r2SCAN + spin-orbit coupling predicts that Mn4NiIrAl2 (P-4m2) has a magnetic anisotropy constant K of -2.04 MJ/m³, a magneto-crystalline anisotropy energy E_MCA of -0.34 meV per magnetic atom and a spin magnetization of 0.16 T.
r2SCAN + spin-orbit coupling gives MnAl2 (Cmcm, orthorhombic) a magnetic anisotropy constant K of 0.29 MJ/m³ and a magneto-crystalline anisotropy energy E_MCA of 0.077 meV per magnetic atom.
r2SCAN + spin-orbit coupling gives V3PtC (Pm-3m, cubic) a magnetic anisotropy constant K of 0.99 MJ/m³ and a magneto-crystalline anisotropy energy E_MCA of 0.13 meV per magnetic atom.
r2SCAN + spin-orbit coupling gives CsVBr3 (P6_3/mmc, hexagonal) a magnetic anisotropy constant K of -0.092 MJ/m³ and a magneto-crystalline anisotropy energy E_MCA of -0.089 meV per magnetic atom.